Simulation summary

SrHF3 in Pnma by r2SCAN+rVV10 -> calculated density 4.18 g/cm^3, energy relative to the most stable decomposition products -18 meV per atom, crystal binding energy relative to isolated atoms 4.68 eV per atom; vs measured: SrHF3 (phase not stated): density 3.999 g/cm³
Li5TaO5 in C2/c, holes in the valence band by HSE06+SOC -> thermopower S with 1e+18 carriers/cm³ at 300 K 768 uV/K, thermopower S with 1e+19 carriers/cm³ at 300 K 570 uV/K, thermopower S with 1e+20 carriers/cm³ at 300 K 372 uV/K, thermopower S with 1e+21 carriers/cm³ at 300 K 176 uV/K
MgHfPtZn in F-43m by PET-OMat-S (machine-learned potential) -> isotropic shear modulus μ (Hill approximation) 46.03 GPa, Young's modulus (Voigt–Reuss–Hill average) 122.8 GPa, c11 154.7 GPa, c12 108.0 GPa, c44 72.33 GPa, ν_VRH 0.334
AgHfF7 in P21 by hybrid DFT (HSE06) -> calculated VBM–CBM gap 2.74 eV
CmSeBr in P21/c by r2SCAN+rVV10 -> band center ε_4p − E_VBM of occupied Br states -2.96 eV
zinc orthostannate (Zn2SnO4) in P4122, substitutional Li impurity at the Zn site (Li_Zn), site 4a at 0 0.22 0, in the growth that favours it most by r2SCAN with HSE06 band edges -> E_f(q = +1, EF = E_VBM) 1.53 eV, E_f(q = 0, EF = E_VBM) 1.73 eV, E_f(q = -1, EF = E_VBM) 2.61 eV
ordered ZnGe0.5Si0.5N2 in P21, at 600 K by DFT (r2SCAN) -> lattice thermal conductivity along the a axis 18 W m⁻¹ K⁻¹, lattice thermal conductivity along the b axis 22 W m⁻¹ K⁻¹, LTC along the c-axis 19 W m⁻¹ K⁻¹
spinel Y2MgS4 by r2SCAN shifted to the HSE06 gap -> energy at which direct absorption first reaches 10 per micrometre 3.89 eV, optical absorption coefficient for vertical transitions at a wavelength of 589 nm 0.00 per μm, limiting efficiency of a 0.5-micrometre-thick solar cell based on the direct absorption spectrum 1.3 %
TlAlPo2 in I4/mcm, +1.5% biaxial strain in the (001) plane by hybrid DFT (HSE06) -> mean atomic volume 34.5 Å^3/atom
Pd5Al2Ge in Pbam by DFT (r2SCAN) -> maximum ρλ over the transport axes 17.7 ×10⁻¹⁶ Ω m²
C4H4N6O2 in P21/c by hybrid DFT (HSE06) -> calculated smallest direct band-gap energy Eg,dir 2.74 eV, calculated E_gap with SO coupling 2.74 eV
lanthanum tritelluride (LaTe3) in Cmcm, electron carriers by r2SCAN+SOC (remark: The undoped crystal's own electrons and holes change the coefficient by 10 μV/K or more up to 10²¹ per cm³ at 300 K, up to 10²¹ at 600 K and up to 10²¹ at 900 K, and the second set's often at heavier doping and lower temperature too. Those values hang on the overlap, and on giving electrons and holes the same relaxation time. r2SCAN can close a real gap. HSE06 gives these bands no gap) -> thermopower S with 1e+18 carriers/cm³ at 300 K -2 uV/K, thermopower S with 1e+19 carriers/cm³ at 300 K -2 uV/K
Pd2PtAu2 in C2/m by DFT (r2SCAN) -> magnetic moment on the palladium atom 0.13 μB, magnetic moment on the platinum atom 0.18 μB
AlSbO3 in R-3 by r2SCAN+rVV10 -> modulus of elasticity in shear 35.4 GPa, modulus of elasticity in tension 85.5 GPa, Poisson ratio 0.21, calculated density 4.70 g/cm^3, incompressibility K 24.4 GPa, elastic anisotropy (universal index) 8.7
LaNiIrAs2 in P4/nmm by DFT (r2SCAN) -> incompressibility 139 GPa
Y3InS6 in Cmc21, -1.5% uniaxial strain along [100] by LAK (remark: doubtful) -> hole conductivity effective mass (directional harmonic mean) 0.678 m_0
Cu3Ag in C2/m by DFT (r2SCAN) -> maximum ρλ over the transport axes 8.34 ×10⁻¹⁶ Ω m²
BaP2 in P21/c, holes in the valence band by r2SCAN+SOC (remark: The undoped crystal's own electrons and holes change the coefficient by 10 μV/K or more up to 10¹⁸ per cm³ at 600 K and up to 10¹⁹ at 900 K, and the second set's often at heavier doping and lower temperature too. Those values hang on the gap, and on giving electrons and holes the same relaxation time. r2SCAN usually makes a gap too narrow. HSE06 gives these bands a gap of 1.12 eV) -> thermopower S with 1e+19 carriers/cm³ at 900 K 502 uV/K, thermopower S with 1e+20 carriers/cm³ at 900 K 357 uV/K, thermopower S with 1e+21 carriers/cm³ at 900 K 174 uV/K
Cs2AgYI6 in Fm-3m by r2SCAN+rVV10 -> max. NQR freq. (I) 109 MHz
Sr3Al in P4/mmm by DFT (r2SCAN) -> crystal binding energy relative to isolated atoms 2.30 eV per atom, calculated density 2.79 g/cm^3
NbCrFe in Imma by DFT (r2SCAN) -> Drude plasma frequency 2.36 eV, rms band velocity at the Fermi level 1.80 ×10⁵ m/s, ρ·λ 17.5 ×10⁻¹⁶ Ω m², lowest plasma frequency ωp 2.01 eV, largest principal plasma frequency 2.78 eV, resistivity scaling figure of merit ρλ for the best axis 13.1 ×10⁻¹⁶ Ω m²
Ta2V3Rh in P63/mmc by DFT (r2SCAN) -> interband part of Im ε(ω) at a photon energy of 3 eV 17, interband part of Im ε(ω) at a photon energy of 5 eV 15
Ti8PdAg3 in P4/mmm by DFT (r2SCAN) -> energy width ΔE of the hyperbolic window 0.00 eV, ⟨ε2^inter⟩ (800–2500 nm) 33
Al3Np(BO3)4 in C2 by DFT (r2SCAN) -> CBM effective mass 28.00 m_0